DFT results

We ran r2SCAN+rVV10 with independent particles and HSE06's gap on LiCuB3N3I2 (space group P2) and found that its V-number is 26.7, its polarization-dependent absorption edge shift is 0.28 eV, its high-frequency dielectric constant ε∞ in the independent-particle approximation is 3.82, its maximum theoretical power conversion efficiency (PCE) of a solar absorber layer 500 nm thick is 0.0 % and its linear absorption coefficient at a wavelength of 589 nm is 0.00 per μm.